Task: estimate the r2SCAN+rVV10 result for Ga2Te2S (Imm2).
Answer: gap slope with pressure -105 meV/GPa, computed gap slope with log volume 3.01 eV and hydrostatic bulk modulus 28.6 GPa

Task: estimate the r²SCAN result for BaCu(TeO3)2 (C2/c).
Answer: gap slope with pressure -5.5 meV/GPa, computed gap slope with log volume 0.20 eV, computed least direct gap slope with log volume 0.25 eV, log moment slope with log volume -0.09 and hydrostatic bulk modulus 35.8 GPa

Task: estimate the r²SCAN result for SrZr(BO3)2 (R-3).
Answer: gap slope with pressure 22.8 meV/GPa, computed gap slope with log volume -2.32 eV, computed least direct gap slope with log volume -2.32 eV and hydrostatic bulk modulus 102 GPa

Q: What does r²SCAN give for rhenium tetraphosphide (Pbca)?
A: The gap slope with pressure is 8.2 meV/GPa, the computed gap slope with log volume is -1.35 eV, the computed least direct gap slope with log volume is -1.71 eV and the hydrostatic bulk modulus is 164 GPa.

Task: estimate the r²SCAN result for Al8Ta6O27F (P1).
Answer: gap slope with pressure 5.8 meV/GPa, computed gap slope with log volume -1.24 eV and hydrostatic bulk modulus 212 GPa

Task: estimate the r2SCAN+rVV10 result for arsenic triacetate (R3c).
Answer: gap slope with pressure 2.4 meV/GPa, computed gap slope with log volume -0.03 eV, computed least direct gap slope with log volume 0.47 eV and hydrostatic bulk modulus 12.0 GPa

Q: What does r2SCAN+U give for Sr2AlWO6 (I4/mmm)?
A: The gap slope with pressure is -10.5 meV/GPa, the computed gap slope with log volume is 1.96 eV, the computed least direct gap slope with log volume is 1.95 eV, the log moment slope with log volume is 0.32 and the hydrostatic bulk modulus is 188 GPa.

Q: What does r²SCAN give for CaAl2Si3O10 (Cc)?
A: The gap slope with pressure is 112 meV/GPa, the computed gap slope with log volume is -4.20 eV, the computed least direct gap slope with log volume is -4.11 eV and the hydrostatic bulk modulus is 37.5 GPa.